Calculated properties

BaSr2CaIr4 [Pm] (1 + 1 superlattice) was studied in PBEsol, where its density of states within about 0.4 eV of the Fermi level equals 0.568 states/eV per atom. Within PBEsol, Rb2TaF4 [Fmmm] is found to have a density of states within about 0.4 eV of the Fermi level of 0.751 states/eV per atom. Within r2SCAN+SOC, a lutetium dopant on a scandium site in ScNi2Al2 [P4/nmm] (1 in 8) is found to have a density of states within about 0.4 eV of the Fermi level of 0.626 states/eV per atom. Within r2SCAN, an indium dopant on an aluminum site (site 1 of 2) in Co2NiCuAl4 [Amm2] (1 in 16) is found to have a density of states within about 0.4 eV of the Fermi level of 0.473 states/eV per atom. Within LDA, Sc2ZnAl [Cmmm] is found to have a density of states within about 0.4 eV of the Fermi level of 0.656 states/eV per atom. Within PBEsol+SOC, TaCr3S8 [R-3m] (spins up-up-down) is found to have a density of states within about 0.4 eV of the Fermi level of 0.613 states/eV per atom, a largest spin moment on one atom of 2.212 μB, a largest orbital moment on one atom, in size of 0.029 μB and an energy relative to the parallel start of 37.47 meV per Cr atom. Within r2SCAN, AgPSe [Pnma] (-1.6% biaxial strain in the (001) plane) is found to have a density of states within about 0.4 eV of the Fermi level of 0.106 states/eV per atom, an energy relative to the unstrained cell of 2.608 meV/atom and a mean in-plane stress, positive in tension of -1.143 GPa. Within HSE06, a neutral phosphorus vacancy defect (site 1 of 2) in La5P4Sb [C2/m] (30-atom cell) is found to have a density of states within about 0.4 eV of the Fermi level of 0.246 states/eV per atom. Within HSE06, a sulfur dopant on a phosphorus site in RhP3 [Im-3] (1 in 24) is found to have a density of states within about 0.4 eV of the Fermi level of 0.225 states/eV per atom. Within r2SCAN, an arsenic dopant on a nitrogen site in MgHf3N [Cmcm] (25% As) is found to have a density of states within about 0.4 eV of the Fermi level of 0.514 states/eV per atom. Within HSE06, Ca3CoIn3Sn2 [P-62m] is found to have a density of states within about 0.4 eV of the Fermi level of 0.259 states/eV per atom. Within LDA, a neutral tellurium vacancy defect (site 1 of 3) in Ti2MnTe6 [P-3m1] (36-atom cell) is found to have a density of states within about 0.4 eV of the Fermi level of 0.512 states/eV per atom, a spin polarisation near the Fermi level of 9.92 %, a net spin moment of the cell of 13.9 μB and a largest spin moment on one atom of 3.989 μB. Within r2SCAN, CrIr3Ru2 [Amm2] is found to have a density of states within about 0.4 eV of the Fermi level of 0.768 states/eV per atom and an energy of mixing from CrRu5 and CrIr5 in the Amm2 structure of -94.87 meV/atom. A neutral Mg-on-Ta antisite in Mg3TaIr4 [P4/mmm] (32-atom cell) was studied in PBEsol, where its density of states within about 0.4 eV of the Fermi level equals 0.376 states/eV per atom. LaCoGe [P4/nmm] (spins ferromagnetic) was studied in HSE06, where its density of states within about 0.4 eV of the Fermi level equals 0.431 states/eV per atom, its spin polarisation near the Fermi level equals -1.35 % and its largest spin moment on one atom equals 1.830 μB. Within r2SCAN+D3(BJ), HfTi4S4Se6 [P3m1] (-1.2% uniaxial strain along [1-100]) is found to have a density of states within about 0.4 eV of the Fermi level of 0.284 states/eV per atom, an energy relative to the unstrained cell of 1.232 meV/atom and a uniaxial stress, positive in tension of -1.497 GPa.